We ran HSE on a neutral Te-on-S antisite in Cd4SSe2Te in Amm2 (32-atom cell, from the pure elements) and found that its energy of formation is 0.28 eV. We ran r²SCAN on spinel cadmium indate in Fd-3m and found that its formation energy is -1.70 eV atom⁻¹. When V3S2 in I4/mmm is calculated with r2SCAN+rVV10, the density of states at the Fermi level is 0.61 per eV per atom. When Ta on ZnO(0001) is calculated with r2SCAN with HSE06 band edges (remark: this method failed its lab check), the n-type Schottky barrier height is -0.61 eV and the p-type Schottky barrier height is 3.11 eV. As measured, Ta on ZnO has a Schottky barrier for electrons of 0.3 eV (300 K, n-type; average where reported values spread).